DFT results

r2SCAN predicts that Fe4HfB2 [P42/mnm] has an energy above the ground-state hull of 152 meV/atom, an atomization energy per atom of 5.65 eV per atom, an electronic density of states at the Fermi level N(EF) of 0.48 per eV per atom, a bare linear specific-heat coefficient γb of 7.98 mJ/(mol K²), a crystal density of 9.27 g/cc and a spin-orbit-corrected formation energy per atom of -0.307 eV per atom.
PBEsol+DMFT gives Ni6PdCo [P4/mmm] an electronic specific heat coefficient of 207.44 mJ/(mol K²).
r2SCAN predicts that ZnPt3Sr3 [Cmcm] has an energy above the ground-state hull of 4 meV/atom, an atomization energy per atom of 4.27 eV per atom, an electronic density of states at the Fermi level N(EF) of 0.40 per eV per atom, a bare linear specific-heat coefficient γb of 6.58 mJ/(mol K²), a crystal density of 8.85 g/cc and a spin-orbit-corrected formation energy per atom of -0.818 eV per atom.
r2SCAN predicts that Ir2RhHf [P4/mmm] has an energy above the ground-state hull of 0.0 meV/atom, an atomization energy per atom of 7.34 eV per atom, an electronic density of states at the Fermi level N(EF) of 0.68 per eV per atom, a bare linear specific-heat coefficient γb of 6.44 mJ/(mol K²), a crystal density of 18.17 g/cc and a spin-orbit-corrected formation energy per atom of -0.831 eV per atom.
PBEsol+DMFT gives Ag3Au4Pd [I4/mmm] (+2.4% biaxial strain in the (001) plane) an electronic specific heat coefficient of 5.352 mJ/(mol K²).
r2SCAN gives Zn5AuCu6 [Immm] an energy above the ground-state hull of 13 meV/atom, an atomization energy per atom of 2.95 eV per atom, an electronic density of states at the Fermi level N(EF) of 0.26 per eV per atom, a bare linear specific-heat coefficient γb of 7.2 mJ/(mol K²), a crystal density of 9.78 g/cc and a spin-orbit-corrected formation energy per atom of -0.110 eV per atom.
r2SCAN gives Zn12Sm [I4/mmm] an energy above the ground-state hull of 8 meV/atom, an electronic density of states at the Fermi level N(EF) of 0.18 per eV per atom, a bare linear specific-heat coefficient γb of 5.6 mJ/(mol K²) and a crystal density of 7.83 g/cc.
PBEsol+DMFT predicts that NiZrSi [P63mc] has an electronic specific heat coefficient of 2.217 mJ/(mol K²).
PET-MAD, harmonic, on a structure that the potential relaxed and DFT didn't gives RuHgCu2Se4 [P21] an edge ratio ν_high/ν_low of the lowest-lying vibrational band gap predicted by an ML potential (1 for a gapless spectrum) of 1.05, a ZPE (MLIP) of 26.9 meV/atom and a harmonic lattice entropy at 298 K from ML force field phonons of 312.8 J/(mol K).
a learned potential, harmonic, at constant volume, without any electrons' part, on a structure that the potential relaxed and DFT didn't predicts that Cu5Ti [F-43m] (element: Ti) has a harmonic heat capacity at 298 K by a learned potential of 140.4 J/(mol K).
r2SCAN predicts that Mg2Ir2Al [P4/mbm] has an energy above the ground-state hull of 84 meV/atom, an atomization energy per atom of 4.84 eV per atom, an electronic density of states at the Fermi level N(EF) of 0.15 per eV per atom, a bare linear specific-heat coefficient γb of 1.80 mJ/(mol K²), a crystal density of 9.13 g/cc and a spin-orbit-corrected formation energy per atom of -0.567 eV per atom.
r2SCAN gives Mg2Pt4Zn3 [C2/m] an energy above the ground-state hull of 51 meV/atom, an atomization energy per atom of 4.07 eV per atom, an electronic density of states at the Fermi level N(EF) of 0.27 per eV per atom, a bare linear specific-heat coefficient γb of 5.67 mJ/(mol K²), a crystal density of 12.79 g/cc and a spin-orbit-corrected formation energy per atom of -0.639 eV per atom.
r2SCAN, harmonic, at constant volume predicts that ZnCa [Pm-3m] has a constant-volume heat capacity at 298 K (r2SCAN, harmonic approximation) of 48.2 J/(mol K).
r2SCAN predicts that AlTb [Pbcm] has a phonon contribution to the entropy (T = 50 K) of 9.2 J/(mol K), a phonon contribution to the entropy (T = 100 K) of 26.4 J/(mol K), a phonon contribution to the entropy (T = 200 K) of 53.2 J/(mol K), a phonon contribution to the entropy (T = 298 K) of 71.4 J/(mol K), a phonon contribution to the entropy (T = 600 K) of 105.0 J/(mol K) and a phonon contribution to the entropy (T = 1000 K) of 130.2 J/(mol K).
PET-MAD, harmonic, at constant volume, on a structure that the potential relaxed and DFT didn't gives MoMgBaO5 [P-1] a harmonic heat capacity at 298 K by a learned potential of 153.6 J/(mol K).
r2SCAN gives VGaS2 [P-6m2] an energy above the ground-state hull of 264 meV/atom, an atomization energy per atom of 4.14 eV per atom, an electronic density of states at the Fermi level N(EF) of 0.42 per eV per atom, a bare linear specific-heat coefficient γb of 3.92 mJ/(mol K²) and a crystal density of 4.43 g/cc.
r2SCAN predicts that YCa2S3 [Immm] has an energy above the ground-state hull of 21 meV/atom, an atomization energy per atom of 5.23 eV per atom, an electronic density of states at the Fermi level N(EF) of 0.28 per eV per atom, a bare linear specific-heat coefficient γb of 3.96 mJ/(mol K²) and a crystal density of 3.31 g/cc.
r2SCAN gives YP3O9 [C2221] a heat capacity at constant volume (50 K) of 32 J/(mol K), a heat capacity at constant volume (100 K) of 83 J/(mol K), a heat capacity at constant volume (200 K) of 157 J/(mol K), a heat capacity at constant volume (298 K) of 203 J/(mol K), a heat capacity at constant volume (600 K) of 273 J/(mol K) and a heat capacity at constant volume (1000 K) of 303 J/(mol K).
a learned potential, harmonic, on a structure that the potential relaxed and DFT didn't predicts that V24Sc6C25 [C2/m] has an edge ratio ν_high/ν_low of the lowest-lying vibrational band gap predicted by an ML potential (1 for a gapless spectrum) of 1.13, a ZPE (MLIP) of 82.7 meV/atom and a harmonic lattice entropy at 298 K from ML force field phonons of 732 J/(mol K).
r2SCAN predicts that Ag5Bi2O6 [P-31m] has an energy above the ground-state hull of 19 meV/atom, an atomization energy per atom of 3.35 eV per atom, an electronic density of states at the Fermi level N(EF) of 0.32 per eV per atom, a bare linear specific-heat coefficient γb of 9.8 mJ/(mol K²), a crystal density of 8.47 g/cc and a spin-orbit-corrected formation energy per atom of -0.507 eV per atom.
r2SCAN gives ZnRhLaGe2 [I-4m2] an energy above the ground-state hull of 38 meV/atom, an atomization energy per atom of 4.45 eV per atom, an electronic density of states at the Fermi level N(EF) of 0.46 per eV per atom, a bare linear specific-heat coefficient γb of 5.40 mJ/(mol K²) and a crystal density of 7.93 g/cc.
PBEsol+DMFT gives CoPt [P21/m] an electronic specific heat coefficient of 33.00 mJ/(mol K²).
r2SCAN predicts that In2Zr4CP [P-3m1] has an energy above the ground-state hull of 42 meV/atom, an atomization energy per atom of 5.70 eV per atom, an electronic density of states at the Fermi level N(EF) of 0.43 per eV per atom, a bare linear specific-heat coefficient γb of 8.16 mJ/(mol K²) and a crystal density of 6.66 g/cc.
r2SCAN gives Pt3Co2La8 [C2/m] an energy above the ground-state hull of 113 meV/atom, an atomization energy per atom of 5.00 eV per atom, an electronic density of states at the Fermi level N(EF) of 0.78 per eV per atom, a bare linear specific-heat coefficient γb of 23.9 mJ/(mol K²), a crystal density of 7.43 g/cc and a spin-orbit-corrected formation energy per atom of -0.527 eV per atom.
r2SCAN predicts that Ga3ZnMg3Ge2 [P-62m] has an energy above the ground-state hull of 80 meV/atom, an atomization energy per atom of 2.64 eV per atom, an electronic density of states at the Fermi level N(EF) of 0.29 per eV per atom, a bare linear specific-heat coefficient γb of 6.21 mJ/(mol K²) and a crystal density of 5.02 g/cc.
r2SCAN predicts that SnNi5La [P63/mmc] has an energy above the ground-state hull of 23 meV/atom, an atomization energy per atom of 4.64 eV per atom, an electronic density of states at the Fermi level N(EF) of 0.69 per eV per atom, a bare linear specific-heat coefficient γb of 11.41 mJ/(mol K²), a crystal density of 8.86 g/cc and a spin-orbit-corrected formation energy per atom of -0.285 eV per atom.
PBEsol+DMFT predicts that RhCaSi [P4/nmm] has an electronic specific heat coefficient of 3.318 mJ/(mol K²).
r2SCAN+rVV10 predicts that ordered Zr0.5Ti0.5S2 [P2/m] has a heat capacity at constant volume (50 K) of 13.8 J/(mol K), a heat capacity at constant volume (100 K) of 35.7 J/(mol K), a heat capacity at constant volume (200 K) of 59.4 J/(mol K), a heat capacity at constant volume (298 K) of 67.2 J/(mol K), a heat capacity at constant volume (600 K) of 72.9 J/(mol K) and a heat capacity at constant volume (1000 K) of 74.1 J/(mol K).
PBEsol+DMFT gives MgNi7 [Fm-3m] (-0.5% biaxial strain in the (001) plane) an electronic specific heat coefficient of 104.64 mJ/(mol K²).
r2SCAN predicts that Cu5AgAl2 [Pbam] has an energy above the ground-state hull of 70 meV/atom, an atomization energy per atom of 3.81 eV per atom, an electronic density of states at the Fermi level N(EF) of 0.29 per eV per atom, a bare linear specific-heat coefficient γb of 5.36 mJ/(mol K²) and a crystal density of 7.74 g/cc.
r2SCAN gives In4Pt4La3 [Immm] an energy above the ground-state hull of 0.0 meV/atom, an atomization energy per atom of 5.04 eV per atom, an electronic density of states at the Fermi level N(EF) of 0.48 per eV per atom, a bare linear specific-heat coefficient γb of 12.5 mJ/(mol K²), a crystal density of 10.72 g/cc and a spin-orbit-corrected formation energy per atom of -1.012 eV per atom.
PBEsol+DMFT predicts that Fe6BSi2 [P-62m] has an electronic specific heat coefficient of 219.33 mJ/(mol K²).